DFT results

[r2SCAN+rVV10] CuAu-ordered AlCuSe2 (space group P-4m2, No. 115): pressure coefficient of the highest-frequency mode = 1.9 cm-1/GPa, Grüneisen parameter γ_i of the highest-wavenumber mode = 0.12, minimum mode Grüneisen parameter for frequencies at or above 50 cm-1 = 0.12, bulk modulus B = 23 GPa [measured: AlCuSe2 (chalcopyrite, I-42d): bulk modulus 84 GPa]